Formula	Symmetry	Theory	Result
magnesium tin oxide MgSnO₂	P4mm	rev-vdW-DF2	unit cell volume (Z = 1) 71.82 Å³
Hg₄SSe₂Te	I4̄2m	Stillinger-Weber (force field)	volume of the conventional unit cell 916.0 Å³; number of formula units Z 4
rock-salt YN	Fm-3m	DFT-r2SCAN	unit cell volume 117.4 Å³; number of formula units Z 4
CuFe2Co2Ni7	P-4m2	vdW-DF-cx	unit-cell volume (12 atoms) 127.7 Å³; volume per atom 10.64 Å³
c-boron monoarsenide	-	DFT-r2SCAN	cell volume 109.4 Å³; number of formula units Z 4
Ba-Sr-Al compound Ba₃SrAl₈	P4/mmm	DFT-r2SCAN	cell volume V 350.9 Å³; number of formula units Z 1
LaSbO	P2₁/m	DFT-r2SCAN	unit cell volume (Z = 2) 143.0 Å³; volume per atom 23.84 Å³
cobalt beryllium silicide Co₂Be₇Si₂	P3m1	DFT-PBE	volume of the unit cell (11 atoms) 97.46 Å³; volume per atom 8.860 Å³
Co2Cd2Ge	P-3m1	optB88-vdW	cell volume V 81.35 Å³; number of formula units Z 1
barium strontium fluoride BaSr₃F₈	Pm3̄m	DFT-r2SCAN	unit cell volume 204.8 Å³; number of formula units Z 1
potassium lutetium cadmium oxide K₄Lu₆CdO₁₂	P2/m	DFT-HSE06	conventional cell volume (23 atoms) 348.9 Å³
lead cadmium chloride PbCd₃Cl₈	R3̄m	r2SCAN+rVV10	conventional cell volume (hexagonal axes, 36 atoms) 943.2 Å³
Rh-Co-Al compound RhCoAl₂	Fm3̄m	DFT-PBEsol	cell volume 197.9 Å³; number of formula units Z 4
Pb₂V₂O₁₁Se₂	P1̄	HSEsol	volume of the conventional unit cell 465.8 Å³; number of formula units Z 2
Ga₂MgS₂Se₂	P1	DFT-PBEsol	unit cell volume (7 atoms) 163.7 Å³; volume per atom 23.38 Å³
Ti-Nb-Mn compound Ti₃Nb₂Mn₅	R3m	DFT-r2SCAN	unit-cell volume (hexagonal axes) 455.4 Å³; number of atoms in the cell 30; volume per atom 15.18 Å³
Ba-Pt-Zn compound BaPtZn	P6̄m2	DFT-r2SCAN	unit cell volume (3 atoms) 78.28 Å³
PtCu	P63/mmc	HSE12	cell volume V (4 atoms) 54.92 Å³; volume per atom 13.73 Å³
tantalum ruthenium nitride Ta₂RuN₃	P6̄2m	MACE-MPA-0 (machine-learned potential)	volume of the conventional unit cell (Z = 1) 66.35 Å³
Si₂CGe	Pmn2₁	DFT-PBEsol	volume of the conventional unit cell 118.2 Å³; number of atoms in the cell 8
RuHf₃C₂N₂	R3̄m	DFT-r2SCAN	unit cell volume (hexagonal axes) 272.8 Å³; number of formula units Z 3
Co-Pt compound CoPt₃	Pm3̄m	MEAM (force field)	cell volume 57.36 Å³; number of atoms in the cell 4
Fe-Pd-Mn-Co compound Fe₂PdMn₅Co	Cm	PET-OMat-S (machine-learned potential)	unit cell volume (Z = 2) 213.8 Å³
BeC₂N₂	P4̄3m	DFT-r2SCAN	unit cell volume 151.5 Å³; number of formula units Z 2; volume per atom 15.15 Å³